DFT results

| Crystal | Space group | Functional | Remark | Result |
|---|---|---|---|---|
| In2TeSe | R3m | MACE-MPA-0+D3(BJ) (machine-learned potential) | - | cell volume (hexagonal axes) 388.2 Å³; number of formula units Z 3 |
| CuK₄Si₂O₇ | P1̄ | DFT (r2SCAN) | - | cell volume 233.9 Å³; number of formula units Z 1 |
| NaH₄GaO₄ | P2/m | PBE+D3(BJ) | - | cell volume (10 atoms) 89.13 Å³ |
| BaSrCu2Ga2 | P-3m1 | r²SCAN+SOC | - | cell volume (6 atoms) 151.6 Å³ |
| Li14Mn2O9 | P-3 | hybrid DFT (HSE06) | - | cell volume (25 atoms) 232.3 Å³; volume per atom 9.292 Å³ |
| Hf₂SbAsBi₂ | P4mm | PET-OMat-S (machine-learned potential) | - | cell volume 152.1 Å³; number of formula units Z 1; volume per atom 25.36 Å³ |
| BePtBr6 | P1 | DFT (r2SCAN) | - | cell volume (16 atoms) 482.1 Å³; volume per atom 30.13 Å³ |
| IrRh₅ | P4/mmm | rSCAN | - | cell volume 83.01 Å³; number of formula units Z 1 |
| Pd8Sn3 | C2/m | hybrid DFT (HSE06) | - | cell volume 356.8 Å³; number of atoms in the cell 22 |
| CaAuIn6 | P4/mmm | DFT (r2SCAN) | - | cell volume (8 atoms) 210.4 Å³; volume per atom 26.30 Å³ |
| BiAgSrBa | F4̄3m | DFT (LDA) | - | cell volume (16 atoms) 511.3 Å³ |
| CuSrPS₄ | Cc | DFT (r2SCAN) | - | cell volume 623.8 Å³; number of atoms in the cell 28 |
| Mg₃TeSe₂ | Immm | hybrid DFT (HSE06) | - | cell volume 266.7 Å³; number of formula units Z 2 |
| RuPtZr₂Si₂ | Pmn2₁ | DFT (PBEsol) | - | cell volume 190.9 Å³; number of formula units Z 2; volume per atom 15.91 Å³ |
| PtIrLa | Imma | r²SCAN+rVV10 | - | cell volume (12 atoms) 230.0 Å³ |
| MgMo2Au3 | P4/mmm | hybrid DFT (HSE06) | - | cell volume (Z = 1) 97.75 Å³ |
| BiPt2Te3 | P-3m1 | r²SCAN+rVV10 | - | cell volume 304.6 Å³; number of formula units Z 2 |
| MgCs₂C₂O₆ | R3̄m | PET-OMAD-S+D3(BJ) (machine-learned potential) | doubtful: it relaxed to a cell whose proportions differ from the given one's by over 8% | cell volume (hexagonal axes, 33 atoms) 470.7 Å³ |
| TiIr2RhAl4 | R-3m | DFT (r2SCAN) | not the ground state | cell volume (hexagonal axes) 334.1 Å³; number of formula units Z 3 |
| Nb₂Ta₉ | C2/m | DFT (r2SCAN) | - | cell volume (22 atoms) 397.3 Å³ |
| OsLaBa₂O₆ | Fm3̄m | DFT (r2SCAN) | - | cell volume (40 atoms) 636.4 Å³ |
| Zn₂Ni₂SbAs | P4mm | DFT (PBEsol) | - | cell volume 87.65 Å³; number of atoms in the cell 6 |
| MoFr₂OCl₅ | I4mm | PBEsol+U | - | cell volume 547.9 Å³; number of atoms in the cell 18; volume per atom 30.44 Å³ |
| Co₃La₇ | P6₃mc | MACE-MPA-0 (machine-learned potential) | - | cell volume (Z = 2) 556.7 Å³ |
| h-boron nitride | - | DFT (LDA) | - | cell volume (4 atoms) 34.37 Å³ |
| WTmC₂ | Pnma | DFT (r2SCAN) | - | cell volume 201.3 Å³; number of atoms in the cell 16; volume per atom 12.58 Å³ |
| Zr₃Te₂ | I4/mmm | DFT (r2SCAN) | - | cell volume (Z = 2) 265.6 Å³ |
| Ga₃N₂As | P3m1 | hybrid DFT (HSE06) | - | cell volume (12 atoms) 175.9 Å³ |
| lanthanum tantalate (LaTaO₄) | C2/c | DFT (PBE) | - | cell volume (Z = 4) 338.4 Å³ |
| Os₂LaSi₂ | I4/mmm | MACE-MPA-0 (machine-learned potential) | - | cell volume 181.9 Å³; number of formula units Z 2; volume per atom 18.19 Å³ |
| Pd₂RhY₂LaSi₃ | Amm2 | mBEEF | - | cell volume (Z = 2) 340.8 Å³; volume per atom 18.93 Å³ |
| CBr4 | I-42m | DFT (LDA) | - | cell volume 261.2 Å³; number of atoms in the cell 10; volume per atom 26.12 Å³ |